DFT results

Task: estimate the r2SCAN with HSE06's shift result for a-Hf0.53Al0.34Sr0.13O0.746N0.636 (remark: a learned potential made the glass).
Answer: theoretical optical band gap (Tauc) 3.530 eV and n(633 nm) 2.177

Q: What does r2SCAN with HSE06's shift give for amorphous 76HfO2–14ZrO2–10TiO2 (mol%) (remark: a learned potential made the glass)?
A: The theoretical optical band gap (Tauc) is 4.508 eV and the n(633 nm) is 2.132.

Q: What does r2SCAN with HSE06's shift give for amorphous Sr40Al30Si30 oxide (remark: a learned potential made the glass)?
A: The theoretical optical band gap (Tauc) is 5.75 eV and the n(633 nm) is 1.643.

Task: estimate the r2SCAN with HSE06's shift result for amorphous 75SiO2–14TiO2–11CaO (mol%) (remark: a learned potential made the glass).
Answer: theoretical optical band gap (Tauc) 5.059 eV and n(633 nm) 1.591